Simulation summary

According to HSE12s, Ni$_2$LaSi$_2$ (space group I4/mmm) has a cell volume of 161.1 Å³ and a number of formula units Z of 2. According to DFT-PBEsol, InScLuF$_7$ (space group Amm2) has a unit cell volume (20 atoms) of 303.8 Å³ and a volume per atom of 15.19 Å³. At the SevenNet-l3i5 (machine-learned potential) level, ZnV$_3$ (space group Cmmm) shows a unit cell volume of 108.8 Å³ and a number of formula units Z of 2. According to DFT-r2SCAN, Cd2Ge3O8 (space group C2/m) has a unit cell volume (Z = 2) of 295.4 Å³ and a volume per atom of 11.36 Å³. According to DFT-PBEsol, ZnBeGe$_2$N$_4$ (space group I-4) has a unit cell volume of 163.7 Å³, a number of formula units Z of 2 and a volume per atom of 10.23 Å³. According to DFT (LDA), AlGa$_2$In$_2$P$_2$As$_3$ (space group Cm) has a conventional cell volume of 464.0 Å³, a number of formula units Z of 2 and a volume per atom of 23.20 Å³. At the HSEsol level, Magnéli phase Ti$_4$O$_7$ shows a cell volume (Z = 2) of 227.9 Å³. According to DFT-r2SCAN, AlNi$_2$Si (space group P2$_1$) has a volume of the unit cell of 91.68 Å³ and a number of atoms in the cell of 8.